DFT results

Rh2O3(II)-type indium sesquioxide by PBE -> conventional cell volume 257.1 Å³, number of formula units Z 4
CaBeAsH (space group P3m1) by HSEsol -> conventional cell volume 56.66 Å³, number of atoms in the cell 4
1T-titanium(IV) selenide by LDA -> conventional cell volume 60.30 Å³, number of atoms in the cell 3, volume per atom 20.10 Å³
MgLi2SnSe4 (space group I-4) by HSE06 -> conventional cell volume 413.5 Å³, number of atoms in the cell 16